Compound	Symmetry	Functional	Result
matlockite (PbFCl)	P4/nmm	WC	unit-cell volume 118.3 Å³; number of formula units Z 2; volume per atom 19.72 Å³
MgZnNi4O8	I-4	DFT-PBEsol	unit-cell volume (28 atoms) 273.4 Å³
Hf2UO6	C2/m	MACE-MPA-0 (machine-learned potential)	unit-cell volume (Z = 2) 259.9 Å³
Al6SbP2As3	P31m	DFT-PBE	unit-cell volume (12 atoms) 283.8 Å³; volume per atom 23.65 Å³
double perovskite NbAlSr2O6	-	DFT-PBEsol	unit-cell volume (Z = 4) 468.2 Å³
Ga2MgCa6	Immm	DFT (r2SCAN)	unit-cell volume 1180 Å³; number of atoms in the cell 36
AcNaCs2I6	P2_1/c	r2SCAN+rVV10	unit-cell volume 948.4 Å³; number of atoms in the cell 20; volume per atom 47.42 Å³
BiLi2SbO6	R3	rSCAN	unit-cell volume (hexagonal axes, 30 atoms) 354.2 Å³
InCuO	Pma2	rev-vdW-DF2	unit-cell volume (Z = 4) 211.5 Å³
Zn3CdSe2Te2	R3m	PET-OMat-S (machine-learned potential)	unit-cell volume (hexagonal axes, 24 atoms) 675.9 Å³
HfGaAuO3	C2/c	DFT (r2SCAN)	unit-cell volume (Z = 8) 644.2 Å³; volume per atom 13.42 Å³
Mg2HgSeTe2	C222	DFT-PBEsol	unit-cell volume (Z = 2) 333.3 Å³